DFT results

1. MnVO3 (P-1), at 600 K: r2SCAN+U upper cut-off frequency enclosing 50% of the integrated spectral thermal conductivity κ(ω) 82 1/cm, upper cut-off frequency enclosing 90% of the integrated spectral thermal conductivity κ(ω) 266 1/cm
2. GaLa5Se8 (I-4), 300 K: r2SCAN+rVV10 upper cut-off frequency enclosing 50% of the integrated spectral thermal conductivity κ(ω) 38 1/cm, upper cut-off frequency enclosing 90% of the integrated spectral thermal conductivity κ(ω) 143 1/cm
3. BiMg2O6Y (R3), 600 K: r2SCAN upper cut-off frequency enclosing 50% of the integrated spectral thermal conductivity κ(ω) 62 1/cm, upper cut-off frequency enclosing 90% of the integrated spectral thermal conductivity κ(ω) 129 1/cm
4. CaCrF4 (I4/mcm), at 600 K: r2SCAN+U upper cut-off frequency enclosing 50% of the integrated spectral thermal conductivity κ(ω) 69 1/cm, upper cut-off frequency enclosing 90% of the integrated spectral thermal conductivity κ(ω) 250 1/cm
5. GeMgN2 (I-42d), 300 K: r2SCAN upper cut-off frequency enclosing 50% of the integrated spectral thermal conductivity κ(ω) 96 1/cm, upper cut-off frequency enclosing 90% of the integrated spectral thermal conductivity κ(ω) 241 1/cm
6. La3AgGeS7 (P63), at 300 K: r2SCAN upper cut-off frequency enclosing 50% of the integrated spectral thermal conductivity κ(ω) 43 1/cm, upper cut-off frequency enclosing 90% of the integrated spectral thermal conductivity κ(ω) 87 1/cm
7. Ba3Sn2O7 (I4/mmm), at 300 K: r2SCAN upper cut-off frequency enclosing 50% of the integrated spectral thermal conductivity κ(ω) 57 1/cm, upper cut-off frequency enclosing 90% of the integrated spectral thermal conductivity κ(ω) 265 1/cm
8. AlCrGa2S6 (C2/c), 300 K: r2SCAN upper cut-off frequency enclosing 50% of the integrated spectral thermal conductivity κ(ω) 51 1/cm, upper cut-off frequency enclosing 90% of the integrated spectral thermal conductivity κ(ω) 103 1/cm
9. Cu3SSe3Ta (R3m), 600 K: r2SCAN upper cut-off frequency enclosing 50% of the integrated spectral thermal conductivity κ(ω) 32 1/cm, upper cut-off frequency enclosing 90% of the integrated spectral thermal conductivity κ(ω) 65 1/cm
10. ABW-type AlO4RbSi, 300 K: r2SCAN upper cut-off frequency enclosing 90% of the integrated spectral thermal conductivity κ(ω) 538 1/cm
11. B2MgO5Sr (P21/c), 600 K: r2SCAN upper cut-off frequency enclosing 50% of the integrated spectral thermal conductivity κ(ω) 65 1/cm, upper cut-off frequency enclosing 90% of the integrated spectral thermal conductivity κ(ω) 300 1/cm
12. FeLiMnO4 (Imma), 300 K: r2SCAN+U upper cut-off frequency enclosing 50% of the integrated spectral thermal conductivity κ(ω) 76 1/cm, upper cut-off frequency enclosing 90% of the integrated spectral thermal conductivity κ(ω) 173 1/cm
13. Al2CaN4Si (Pmn21), 300 K: r2SCAN upper cut-off frequency enclosing 50% of the integrated spectral thermal conductivity κ(ω) 97 1/cm, upper cut-off frequency enclosing 90% of the integrated spectral thermal conductivity κ(ω) 307 1/cm
14. C8N8Ni2W (I4/mcm), 300 K: r2SCAN upper cut-off frequency enclosing 50% of the integrated spectral thermal conductivity κ(ω) 45 1/cm
15. monazite O4PSm, 300 K: r2SCAN upper cut-off frequency enclosing 50% of the integrated spectral thermal conductivity κ(ω) 62 1/cm, upper cut-off frequency enclosing 90% of the integrated spectral thermal conductivity κ(ω) 210 1/cm
16. infinite-layer CuO2Sr (P4/mmm), 600 K: r2SCAN upper cut-off frequency enclosing 50% of the integrated spectral thermal conductivity κ(ω) 104 1/cm, upper cut-off frequency enclosing 90% of the integrated spectral thermal conductivity κ(ω) 274 1/cm
17. CuNb2O6 (C2), 300 K: r2SCAN upper cut-off frequency enclosing 50% of the integrated spectral thermal conductivity κ(ω) 70 1/cm, upper cut-off frequency enclosing 90% of the integrated spectral thermal conductivity κ(ω) 219 1/cm
18. NaO6OsPr2 (P21/c), 300 K: r2SCAN upper cut-off frequency enclosing 50% of the integrated spectral thermal conductivity κ(ω) 49 1/cm, upper cut-off frequency enclosing 90% of the integrated spectral thermal conductivity κ(ω) 117 1/cm
19. zinc-blende BeSe (F-43m), 600 K: r2SCAN upper cut-off frequency enclosing 50% of the integrated spectral thermal conductivity κ(ω) 122 1/cm, upper cut-off frequency enclosing 90% of the integrated spectral thermal conductivity κ(ω) 175 1/cm
20. ordered CuAlTe1.5S0.5 (C2), 600 K: r2SCAN+rVV10 upper cut-off frequency enclosing 50% of the integrated spectral thermal conductivity κ(ω) 33 1/cm, upper cut-off frequency enclosing 90% of the integrated spectral thermal conductivity κ(ω) 64 1/cm
21. AsNbO5 (P4/n), 300 K: r2SCAN upper cut-off frequency enclosing 50% of the integrated spectral thermal conductivity κ(ω) 72 1/cm, upper cut-off frequency enclosing 90% of the integrated spectral thermal conductivity κ(ω) 226 1/cm
22. BaLa2S5Zn (I4/mcm), 300 K: r2SCAN upper cut-off frequency enclosing 50% of the integrated spectral thermal conductivity κ(ω) 40 1/cm, upper cut-off frequency enclosing 90% of the integrated spectral thermal conductivity κ(ω) 134 1/cm
23. BS3Sm (Pna21), 600 K: r2SCAN upper cut-off frequency enclosing 50% of the integrated spectral thermal conductivity κ(ω) 38 1/cm, upper cut-off frequency enclosing 90% of the integrated spectral thermal conductivity κ(ω) 92 1/cm
24. AgLa3S7Si (P63), 600 K: r2SCAN upper cut-off frequency enclosing 50% of the integrated spectral thermal conductivity κ(ω) 45 1/cm, upper cut-off frequency enclosing 90% of the integrated spectral thermal conductivity κ(ω) 94 1/cm
25. BaCr2La2O7 (I4/mmm), 300 K: r2SCAN+U upper cut-off frequency enclosing 50% of the integrated spectral thermal conductivity κ(ω) 61 1/cm, upper cut-off frequency enclosing 90% of the integrated spectral thermal conductivity κ(ω) 257 1/cm
26. LuNaP2S6 (P-1), 300 K: r2SCAN upper cut-off frequency enclosing 50% of the integrated spectral thermal conductivity κ(ω) 29 1/cm, upper cut-off frequency enclosing 90% of the integrated spectral thermal conductivity κ(ω) 121 1/cm